1. 1T-platinum disulfide in P-3m1: r2SCAN+rVV10 and r2SCAN strongest infrared line 310 cm-1, strongest infrared line's intensity 408 km/mol, total infrared intensity 408 km/mol, highest polar longitudinal frequency 328 cm-1
2. VCu2Zn in P4/mmm: GGA-PBEsol lowest optical phonon at the zone centre (negative if imaginary) 131.1 cm⁻¹, resistivity from phonons at 300 K (in the basal plane) 12.89 μΩ cm, resistivity from phonons at 300 K (along c) 25.12 μΩ cm, electron-phonon coupling constant λ 0.612, electrons' mean free path at 300 K 6.319 nm
3. CaCu3Ir4O12 in Im-3, neutral Va_O, O-rich: r²SCAN formation energy 3.24 eV
4. GaMg6Sn in Amm2: BLYP volume 23.1 Å³/atom
5. Bi2Sb2Se3Te3 in R3m: r2SCAN+rVV10 hole mass (in the ab plane) 0.36 m_e, hole mass (along c) 0.37 m_e
6. GaN/B0.6Ba0.4O1.3 interface: r²SCAN (remark: a learned potential made the glass) insulator density 3.440 g/cm³, insulator's optical permittivity 2.477
7. Ba2PdAu4Ge3 in P-4m2: r²SCAN interband ε2 (0.5 eV) 66, interband ε2 (0.75 eV) 32, interband ε2 (1 eV) 24, interband ε2 (1.25 eV) 15, interband ε2 (1.5 eV) 14, interband ε2 (2 eV) 19
8. FeGaO3 (gallium ferrite) in P1: r2SCAN+U hole mass (at 16° from a) 4.3 m_e, hole mass (at 14° from [11−1]) 6.0 m_e, hole mass (at 17° from [011]) 20 m_e